Simulation summary

crystal; symmetry; case; method; result
In3Mg5(111) slab; Fmmm, #69; top layer half a plane of In, then Mg, In and Mg; r²SCAN; outer atoms move out from slab middle (In) -0.20 Å
NSY2(10-14) slab; R-3m, #166; top layer Y, then NS; r²SCAN; outer atoms move out from slab middle (Y) -0.16 Å
Cu2InSm(110) slab; Fm-3m, #225; top layer Cu2InSm, then Cu2InSm; r²SCAN; "outer atoms move out from slab middle (Sm) 0.22 Å; outer atoms move out from slab middle (Cu) -0.14 Å; outer atoms move out from slab middle (In) -0.07 Å"
LaRu2Si2(101) slab; I4/mmm, #139; top layer half a plane of La, then Ru; r²SCAN; outer atoms move out from slab middle (La) -0.27 Å
rock-salt yttrium monotelluride(110) slab; Fm-3m, #225; top layer YTe, then YTe; r2SCAN+rVV10; "outer atoms move out from slab middle (Y) -0.31 Å; outer atoms move out from slab middle (Te) 0.13 Å"
CoGeY(100) slab; Pnma, #62; top layer Ge, then Co; r²SCAN; outer atoms move out from slab middle (Ge) -0.01 Å
GdInPt4(100) slab; F-43m, #216; top layer half a plane of Gd, then 2 Pt; r²SCAN; outer atoms move out from slab middle (Gd) -0.42 Å
O5STe(001) slab; P-1, #2; top layer O (out of SO), then O, O, S (out of SO) and O; r2SCAN+rVV10; outer atoms move out from slab middle (O) 0.18 Å